Computed values

W3TaLiB5 (space group P-1, No. 2) / DFT (PBE) / volume of the conventional unit cell (20 atoms): 207.8 Å³
Zn5La (space group P6/mmm, No. 191) / DFT (PBE) / conventional cell volume (Z = 1): 108.5 Å³
SnZr3CN (space group P-3m1, No. 164) / r2SCAN meta-GGA / unit-cell volume (12 atoms): 190.8 Å³
Zr2SeTe3 (space group Pm, No. 6) / r²SCAN+D3(BJ) / cell volume V: 178.2 Å³ / number of formula units Z: 1
ZnS (space group P3m1, No. 156) / r2SCAN meta-GGA / unit cell volume: 782.7 Å³ / number of atoms in the cell: 40
CdZn3Mg2O6 (space group P1, No. 1) / MACE-MPA-0+D3(BJ) (machine-learned potential) / volume of the unit cell (Z = 1): 152.1 Å³
Pd5C3Bi (space group C2/c, No. 15) / r2SCAN meta-GGA / volume of the conventional unit cell: 2295 Å³ / number of atoms in the cell: 144
hollandite TiO2 (space group I4/m, No. 87) / r2SCAN meta-GGA / unit-cell volume (Z = 8): 307.7 Å³
PbMgLi2S4 (space group I-4, No. 82) / r2SCAN meta-GGA / volume of the unit cell: 365.1 Å³ / number of atoms in the cell: 16
Fe3WSr4O12 (space group P4/mmm, No. 123) / MACE-MPA-0 (machine-learned potential) / unit cell volume: 252.3 Å³ / number of formula units Z: 1 / volume per atom: 12.62 Å³
Sc2CoSn2 (space group C2/m) / r2SCAN meta-GGA / cell volume V (20 atoms): 408.8 Å³
NiCoGe (space group I4mm) / DFT (PBEsol) / unit cell volume (6 atoms): 67.86 Å³
HfTaTi2O8 (space group P-4m2) / DFT (PBE) / unit cell volume (Z = 1): 127.3 Å³ / volume per atom: 10.61 Å³
GaAu3Mg2 (space group P-3m1, No. 164) / r2SCAN meta-GGA / unit cell volume: 206.0 Å³ / number of atoms in the cell: 12
Al2ZnCdLa (space group I-4m2, No. 119) / BLYP / unit cell volume: 231.7 Å³ / number of atoms in the cell: 10 / volume per atom: 23.17 Å³
NaMoO2 (space group R-3m) / DFT-LDA / cell volume (hexagonal axes): 118.2 Å³ / number of atoms in the cell: 12 / volume per atom: 9.852 Å³
Al9Nb2Ti (space group Fmmm, No. 69) / PET-OMat-S (machine-learned potential) / volume of the conventional unit cell: 766.6 Å³ / number of formula units Z: 4
PdTa2 (space group P4/nmm, No. 129) / EAM (force field) / cell volume (Z = 2): 104.6 Å³
OsFeBa2O6 (space group Fm-3m, No. 225) / r²SCAN+U / cell volume: 520.8 Å³ / number of formula units Z: 4
VTiB2 (space group Pmma, No. 51) / DFT (PBEsol) / unit cell volume (Z = 2): 76.64 Å³
Mg2PI (space group R-3m, No. 166) / DFT (PBEsol) / unit cell volume (hexagonal axes): 277.7 Å³ / number of formula units Z: 3
ordered RuAl0.75In2.25 (space group P1, No. 1) / PET-OMAD-S (machine-learned potential) / unit cell volume (16 atoms): 329.6 Å³
GaMnZr2Hf3Sb2 (space group Amm2, No. 38) / DFT (PBEsol) / unit cell volume: 369.0 Å³ / number of formula units Z: 2 / volume per atom: 20.50 Å³
ScY3S6 (space group P21/m, No. 11) / r²SCAN+rVV10 / volume of the unit cell (20 atoms): 409.8 Å³ / volume per atom: 20.49 Å³